Ba2InAsO in P21/m
functional: r2SCAN+rVV10
mean Bader charge on barium atoms: 1.37 e
mean Bader charge on indium atoms: 0.16 e
mean Bader charge on arsenic atoms: -1.48 e
mean Bader charge on oxygen atoms: -1.41 e

Cd4S2SeTe in C2/m, No. 12
functional: PET-OMat-S (machine-learned potential)
bulk modulus B_0: 58 GPa

Zn3K2O4 in C2/c, No. 15
functional: r2SCAN
second-order elastic constant C46: 7.7 GPa

PbSrGeO4 in P2_12_12_1, No. 19
functional: HSE06
computed electronic band gap: 4.8 eV

Mg5BaAs4 in P-3m1, No. 164, vacancy on the arsenic sublattice (VAs), site 2d at 1/3 2/3 0.39
functional: r2SCAN with HSE06 band edges
remark: further charges may be stable
ZPL position for electron capture by a center of charge +2: 1.06 eV
structural relaxation energy after a defect of charge +2 captures an electron: 0.43 eV
average vibrational quantum for electron capture by a centre of charge +2: 24 meV
lower limit on the Huang–Rhys factor for electron capture by a center of charge +2: 17.8
classical barrier for nonradiative electron capture in the +2 charge state: 0.23 eV
emission peak energy for radiative electron capture in charge state +2: 0.63 eV

C12H20Cl2ORuS in P-1, No. 2
functional: r2SCAN+rVV10
electron effective mass m*: 6.10 mₑ

Ga (010)–single-layer MoSSe (S side down) interface
functional: r2SCAN+rVV10
unrelaxed W_sep: 0.478 J/m2
monolayer–substrate separation: 2.674 Å
contact work function: 4.820 eV
E_vac(with sheet) − E_vac(without sheet): -0.686 eV

PdBa2H4 in Pnma, No. 62, electron carriers
functional: r2SCAN + SOC
Seebeck coefficient at 600 K and a carrier concentration of 1e+18 cm⁻³: -724 μV K⁻¹
Seebeck coefficient at 600 K and a carrier concentration of 1e+19 cm⁻³: -525 μV K⁻¹
Seebeck coefficient at 600 K and a carrier concentration of 1e+20 cm⁻³: -329 μV K⁻¹
Seebeck coefficient at 600 K and a carrier concentration of 1e+21 cm⁻³: -147 μV K⁻¹

SnGa2Si3O11 in P1, No. 1
functional: r2SCAN+rVV10
mean atomic volume: 13 Å^3/atom

PdCo2Cs2Se4 in Fmmm, No. 69
functional: r2SCAN+rVV10
critical temperature for antiferromagnetic order: 55 K
MFA critical temperature T_c: 175 K
Weiss constant θ: -58 K
spin wave (SW) bandwidth W_SW: 121 meV
speed of the fastest magnons: 48 km/s

RuPtO4 in I4_1md, No. 109
functional: r2SCAN
absolute value of the spin moment μ_S at the Ru site (SOC included): 0.90 Bohr magnetons

C10H10O2S2 in C2/c, No. 15
functional: r2SCAN+rVV10 shifted to the HSE06 gap
static index of refraction (electronic only): 1.80
electronic contribution to the dielectric constant: 3.25
optical constant n at 589 nm: 1.84
birefringence in the long-wavelength limit: 0.270
optical birefringence at 589 nm: 0.300
ν_d: 26